Simulation summary

Boltzmann equation in PET-MAD, on a structure that the potential relaxed and DFT didn't run on LiO2H3 [C2/m], temperature: 300 finished: free path beyond which half of the heat is carried at 300 K by the Boltzmann equation in a learned potential = 9.2 nm